Computed values

We ran r2SCAN+rVV10 on AgPb4O4Cl (#85) (calculated at 300 K) and found that its lattice thermal conductivity within one 100 nm grain (a) is 1.2 W/(m K), its lattice thermal conductivity within one 100 nm grain (b) is 1.2 W/(m K) and its lattice thermal conductivity within one 100 nm grain (c) is 0.52 W/(m K).
We ran DFT (r2SCAN) on Sr2Sn3O8 (P63mc) (at 600 K) and found that its lattice thermal conductivity within one 100 nm grain (a) is 2.4 W/(m K), its lattice thermal conductivity within one 100 nm grain (b) is 2.4 W/(m K) and its lattice thermal conductivity within one 100 nm grain (c) is 1.6 W/(m K).
We ran DFT (r2SCAN) on Gd(SO4)Cl (#14) (calculated at 300 K) and found that its lattice thermal conductivity within one 100 nm grain (a) is 0.91 W/(m K) and its lattice thermal conductivity within one 100 nm grain (c) is 1.0 W/(m K).
We ran r2SCAN+rVV10 on Ba2CaIn2P4 (#12) (calculated at 600 K) and found that its lattice thermal conductivity within one 100 nm grain (a) is 0.78 W/(m K), its lattice thermal conductivity within one 100 nm grain (b) is 1.4 W/(m K) and its lattice thermal conductivity within one 100 nm grain (c) is 0.68 W/(m K).
We ran r2SCAN+rVV10 on BaCa2Sb2 (#164) (calculated at 300 K) and found that its lattice thermal conductivity within one 100 nm grain (a) is 2.2 W/(m K), its lattice thermal conductivity within one 100 nm grain (b) is 2.2 W/(m K) and its lattice thermal conductivity within one 100 nm grain (c) is 2.4 W/(m K).
When Fe2PdO5 (#15) (calculated at 600 K) is calculated with r2SCAN+U, the lattice thermal conductivity within one 100 nm grain (a) is 3.3 W/(m K), the lattice thermal conductivity within one 100 nm grain (b) is 3.9 W/(m K) and the lattice thermal conductivity within one 100 nm grain (c) is 4.1 W/(m K).
We ran r2SCAN+rVV10 on CuHg2AlSe4 (#82) (calculated at 300 K) and found that its lattice thermal conductivity within one 100 nm grain (a) is 0.52 W/(m K), its lattice thermal conductivity within one 100 nm grain (b) is 0.52 W/(m K) and its lattice thermal conductivity within one 100 nm grain (c) is 0.45 W/(m K).
We ran DFT (r2SCAN) on scheelite-type strontium chromate (calculated at 300 K) and found that its lattice thermal conductivity within one 100 nm grain (a) is 2.5 W/(m K), its lattice thermal conductivity within one 100 nm grain (b) is 2.5 W/(m K) and its lattice thermal conductivity within one 100 nm grain (c) is 1.8 W/(m K).
We ran r2SCAN+rVV10 on Cu2MnSiTe4 (#121) (calculated at 300 K) and found that its lattice thermal conductivity within one 100 nm grain (a) is 3.2 W/(m K), its lattice thermal conductivity within one 100 nm grain (b) is 3.2 W/(m K) and its lattice thermal conductivity within one 100 nm grain (c) is 2.5 W/(m K).
When Ag2CdSiTeS3 (Cm) (at 300 K) is calculated with DFT (r2SCAN), the lattice thermal conductivity within one 100 nm grain (a) is 0.52 W/(m K), the lattice thermal conductivity within one 100 nm grain (b) is 0.48 W/(m K) and the lattice thermal conductivity within one 100 nm grain (c) is 0.45 W/(m K).
When Dy(OH)2Cl (#11) (calculated at 300 K) is calculated with r2SCAN+rVV10, the lattice thermal conductivity within one 100 nm grain (a) is 3.2 W/(m K) and the lattice thermal conductivity within one 100 nm grain (b) is 5.5 W/(m K).
We ran DFT (r2SCAN) on SrBiSbO6 (#163) (calculated at 300 K) and found that its lattice thermal conductivity within one 100 nm grain (a) is 5.2 W/(m K), its lattice thermal conductivity within one 100 nm grain (b) is 5.2 W/(m K) and its lattice thermal conductivity within one 100 nm grain (c) is 2.3 W/(m K).
We ran DFT (r2SCAN) on Na3Sc(BO3)2 (P21/c) (at 300 K) and found that its lattice thermal conductivity within one 100 nm grain (a) is 1.8 W/(m K) and its lattice thermal conductivity within one 100 nm grain (b) is 1.8 W/(m K).
When HfMoO4 (#12) (calculated at 300 K) is calculated with r2SCAN+U, the lattice thermal conductivity within one 100 nm grain (a) is 9.3 W/(m K), the lattice thermal conductivity within one 100 nm grain (b) is 12 W/(m K) and the lattice thermal conductivity within one 100 nm grain (c) is 21 W/(m K).
We ran DFT (r2SCAN) on BaAuO2 (C2/m) (at 600 K) and found that its lattice thermal conductivity within one 100 nm grain (a) is 2.3 W/(m K), its lattice thermal conductivity within one 100 nm grain (b) is 1.1 W/(m K) and its lattice thermal conductivity within one 100 nm grain (c) is 1.1 W/(m K).
When RbSm2CuS4 (Cmcm) (at 300 K) is calculated with DFT (r2SCAN), the lattice thermal conductivity within one 100 nm grain (a) is 2.8 W/(m K), the lattice thermal conductivity within one 100 nm grain (b) is 1.3 W/(m K) and the lattice thermal conductivity within one 100 nm grain (c) is 1.5 W/(m K).